With r²SCAN, we obtain for Ru2WGa (P4/mmm, No. 123) a volume of the unit cell of 56.20 Å³, a number of formula units Z of 1 and a volume per atom of 14.05 Å³.
Calculations on diamond-cubic germanium (Fd-3m, No. 227) with r²SCAN-L yield a conventional cell volume (8 atoms) of 186.5 Å³.
With mBEEF, we obtain for mercury(II) sulfide (HgS) (P42/mnm, No. 136) a cell volume (8 atoms) of 220.3 Å³.
With PBEsol, we obtain for Cu2AlBSe4 (Ama2, No. 40) a conventional cell volume (32 atoms) of 608.1 Å³.
Calculations on YAgSSe (R-3m, No. 166) with PET-MAD-S 1.6 (machine-learned potential) yield a volume of the conventional unit cell (hexagonal axes, 24 atoms) of 563.0 Å³.
Calculations on CaZn4Se4Te (Imm2) with PBEsol yield a cell volume V (20 atoms) of 511.0 Å³.
Calculations on Zr6PtIn2 (P-62m, No. 189) with r²SCAN yield a unit-cell volume (9 atoms) of 200.7 Å³ and a volume per atom of 22.30 Å³.
With r²SCAN, we obtain for molybdenum diphosphide (MoP2) (Cmc21, No. 36) a unit cell volume (Z = 4) of 177.1 Å³.
Calculations on MgZn3Te4 (Cm, No. 8) with PBEsol yield a conventional cell volume (16 atoms) of 466.6 Å³.
Calculations on K2ZnSnSe4 (I-42m, No. 121) with r²SCAN+rVV10 yield a unit cell volume of 427.0 Å³ and a number of formula units Z of 2.
With HSE06+D3, we obtain for ZrPt2S6 (C2/m, No. 12) a cell volume of 365.8 Å³ and a number of atoms in the cell of 18.
Calculations on Zn4SSeTe2 (P4mm) with LDA (remark: doubtful: it relaxed to a cell whose proportions differ from the given one's by over 8%) yield a volume of the unit cell of 159.8 Å³ and a number of atoms in the cell of 8.
With r²SCAN+D4, we obtain for AlICl6 (P21) a cell volume V of 476.2 Å³ and a number of formula units Z of 2.
With PBE, we obtain for Cd2SSe (P-6m2, No. 187) a unit cell volume of 89.58 Å³ and a number of formula units Z of 1.
With r²SCAN+rVV10, we obtain for NiPd5C2 (C2, No. 5) a cell volume V of 199.1 Å³, a number of atoms in the cell of 16 and a volume per atom of 12.45 Å³.
With HSE06, we obtain for Ba3W2O9 (R-3m, No. 166) a conventional cell volume (hexagonal axes, 42 atoms) of 595.6 Å³.
With MS-B86bl, we obtain for Mo3Cd (Pm-3n, No. 223) a unit cell volume of 129.9 Å³, a number of formula units Z of 2 and a volume per atom of 16.24 Å³.
Calculations on Co2NiSi6 (Fmmm, No. 69) with PBE yield a cell volume V (Z = 4) of 468.6 Å³.
With AM05, we obtain for cubic SrTiO3 (Pm-3m) a conventional cell volume of 59.43 Å³ and a number of formula units Z of 1.
With PBE+D3(BJ), we obtain for Pt4Se4Te3S (P3m1, No. 156) a volume of the unit cell of 253.7 Å³ and a number of formula units Z of 1.
Calculations on LaCu2Al3 (P6/mmm, No. 191) with PBEsol yield a volume of the unit cell of 103.8 Å³, a number of formula units Z of 1 and a volume per atom of 17.31 Å³.
With HSE06, we obtain for SrZnCdF6 (P312, No. 149) a conventional cell volume of 140.3 Å³, a number of formula units Z of 1 and a volume per atom of 15.59 Å³.
With BEEF-vdW, we obtain for K4Nb2S11 (Pca21, No. 29) a unit cell volume of 1903 Å³ and a number of atoms in the cell of 68.
Calculations on InGaN2 (P-4m2, No. 115) with PET-OMat-S (machine-learned potential) yield a cell volume of 55.25 Å³, a number of formula units Z of 1 and a volume per atom of 13.81 Å³.
Calculations on ScFeO3 (Amm2, No. 38) with SevenNet-0 (machine-learned potential) (remark: not the ground state) yield a unit cell volume (Z = 2) of 133.3 Å³.
With r²SCAN+U, we obtain for CaMnAl2O6 (Cmcm, No. 63) a unit cell volume (Z = 4) of 455.2 Å³ and a volume per atom of 11.38 Å³.
With PET-OMat-S (machine-learned potential), we obtain for HfZrS (Imm2, No. 44) a cell volume V of 477.9 Å³ and a number of formula units Z of 8.
Calculations on Sr2HfSe4 (I4/mmm, No. 139) with WC yield a volume of the conventional unit cell (14 atoms) of 401.8 Å³ and a volume per atom of 28.70 Å³.
Calculations on caesium tetrachlorocuprate (Cs2CuCl4) (Pnma, No. 62) with LDA yield a unit cell volume (28 atoms) of 809.8 Å³.
Calculations on Sn2Ge4Se3Te3 (Cm, No. 8) with MACE-MPA-0 (machine-learned potential) yield a unit cell volume (Z = 2) of 667.2 Å³.
Calculations on 1T-HfTe2 (P-3m1) with r²SCAN+D3(BJ) yield a unit cell volume (Z = 1) of 92.44 Å³.
Calculations on In2Ga2Se3Te (P3m1, No. 156) with SevenNet-0+D3(BJ) (machine-learned potential) yield a cell volume of 227.2 Å³, a number of formula units Z of 1 and a volume per atom of 28.39 Å³.